First-principles data

According to r2SCAN, Bi₂TiO₅ (C2/c) has a valence-band separation Ev1 − Ev2 of 0.00 eV.

At the r2SCAN level, Lu₂TiO₅ (Cmcm) shows a valence-band separation Ev1 − Ev2 of 0.29 eV.

According to r2SCAN+rVV10, ordered Rb₀.₅Li₀.₅BeBr₃ (R3̄) has a valence-band separation Ev1 − Ev2 of 0.00 eV.

At the r2SCAN level, Y₃Sb₅O₁₂ (I4̄3m) shows a valence-band separation Ev1 − Ev2 of 0.00 eV.

According to r2SCAN, Cs₂SrPuO₆ (Fm3̄m) has a valence-band separation Ev1 − Ev2 of 0.00 eV.

At the r2SCAN+rVV10 level, C₁₅H₁₁CrNO₃ (P1̄) shows a valence-band separation Ev1 − Ev2 of 0.00 eV.

At the r2SCAN level, NaCuIn2S4 (I-4) shows a valence-band separation Ev1 − Ev2 of 0.04 eV.

According to r2SCAN+rVV10, BaCa₅Te₆ (C2/m) has a valence-band separation Ev1 − Ev2 of 0.00 eV.

According to r2SCAN+rVV10, K₃Tb₂ScS₆ (C2/m) has a valence-band separation Ev1 − Ev2 of 0.00 eV.

According to r2SCAN+rVV10, luzonite-type In3GaAs4 (P-43m) has a valence-band separation Ev1 − Ev2 of 0.00 eV.

According to r2SCAN+rVV10, La₃YSe₆ (R3̄) has a valence-band separation Ev1 − Ev2 of 0.00 eV.

At the r2SCAN level, Y₂Ti₄O₁₁ (C2/c) shows a valence-band separation Ev1 − Ev2 of 0.00 eV.

At the r2SCAN+rVV10 level, CsRbTiS₃ (C2/m) shows a valence-band separation Ev1 − Ev2 of 0.00 eV.

According to r2SCAN+rVV10, SrTe₂ (Pnma) has a valence-band separation Ev1 − Ev2 of 0.24 eV.

According to r2SCAN+rVV10, RbBrCl₃ (P1) has a valence-band separation Ev1 − Ev2 of 0.06 eV.

According to r2SCAN+rVV10, TcO3Cl (P21/c) has a valence-band separation Ev1 − Ev2 of 0.00 eV.

According to r2SCAN+rVV10, ordered Cs₀.₂Na₀.₈Br (C2/m) has a valence-band separation Ev1 − Ev2 of 0.00 eV.

According to r2SCAN+rVV10, C14H14CdCl2N2O (P-1) has a valence-band separation Ev1 − Ev2 of 0.38 eV.

According to r2SCAN+rVV10, RbAgCaCl₄ (P2₁/m) has a valence-band separation Ev1 − Ev2 of 0.01 eV.

According to r2SCAN+rVV10, C₁₄H₁₂BF₂NO₂ (Cc) has a valence-band separation Ev1 − Ev2 of 0.00 eV.

According to r2SCAN+rVV10, Cs₂Ag₂GeS₄ (Fddd) has a valence-band separation Ev1 − Ev2 of 0.00 eV.

At the r2SCAN+rVV10 level, Tl₂BeGeTe₄ (I4̄2m) shows a valence-band separation Ev1 − Ev2 of 0.32 eV.

At the r2SCAN level, ordered Ba₀.₅Sr₀.₅O (P4/mmm) shows a valence-band separation Ev1 − Ev2 of 0.00 eV.

According to r2SCAN+rVV10, Cs₃K₂AgBi₂ (R3̄m) has a valence-band separation Ev1 − Ev2 of 0.00 eV.